When ordered Ba0.25Ca0.75Se in P4/mmm, tetragonal (at T = 300 K) is calculated with r2SCAN+rVV10, the frequency below which heat is carried in 100 nm grains (50%) is 76 cm-1 and the frequency below which heat is carried in 100 nm grains (90%) is 114 cm-1.